Computed values

Within DFT (r2SCAN), OsBe5 [No. 216] is found to have a shear modulus of 85 GPa and a Young modulus of 220 GPa.
Within a learned potential, which relaxed it where DFT didn't, BiNi3S3 [No. 5] is found to have a volume from machine-learning force field relaxation without DFT refinement of 17.29 Å³ per atom, a formation energy from geometry optimization with a machine learning interatomic potential alone of -0.343 eV/atom and a ΔE_hull from MLFF-only structural relaxation of 62 meV atom⁻¹.
YInSn2 [No. 123] was studied in DFT (r2SCAN), where its volumetric mass density equals 7.19 g/cm³, its formation energy ΔEcp relative to the most competing phases equals 36 meV atom⁻¹, its cohesive energy of the solid equals 3.72 eV/atom and its density of states at the Fermi energy equals 0.42 per eV per atom.
Within DFT (PBEsol), NaIrO3 [Cmcm] is found to have a heat of formation of -1.1 eV/atom.
Within DFT (r2SCAN), Nb2Zn3Ga3 [No. 166] is found to have a net magnetization of 0.0 μ_B/atom.
MgAgSn [No. 216] was studied in TPSS, where its atomic volume equals 23 Å³ per atom.
BaAlH4Br [No. 160] was studied in DFT (r2SCAN), where its heat of formation equals -0.7 eV/atom.
Within DFT (r2SCAN), SmTiO3Cl [No. 12] is found to have a volumetric mass density of 5.01 g/cm³ and a formation energy ΔEcp relative to the most competing phases of -8 meV atom⁻¹.
YScInN3 [No. 164] (P-3m1-ordered, unlike-pair fraction 33%) was studied in HSE03 (remark: doubtful: it includes the strain energy of another functional's geometry), where its energy relative to the P3m1 ordering equals 1.115 meV atom⁻¹.
Sr5P2Cl4 [No. 10] was studied in DFT (r2SCAN), where its atomic volume equals 32 Å³ per atom.
Sc2NiAs2 [No. 186] was studied in DFT (r2SCAN), where its net magnetization equals 0.0 μ_B/atom.
Mn3OsO6 [No. 1] (element: Os) was studied in PBEsol+U+V (U and V by linear response), where its PBEsol+U+V max. site moment equals 4.06 Bohr magnetons.
Within hybrid DFT (HSE06), TlAuF6 [No. 166] is found to have a calculated Eg^dir of 2.32 eV.
LiNb2O5(OH) [No. 31] was studied in r²SCAN+rVV10, where its net magnetization equals 0.0 μ_B/atom.
A sheet of SnPtS2Se2 [No. 10] (1-layer) was studied in DFT-LDA, where its cleaving energy equals 0.3 J m⁻².
Nb4Mn4GaSb3 [No. 215] was studied in DFT (PBE), where its atomic volume equals 18 Å³ per atom.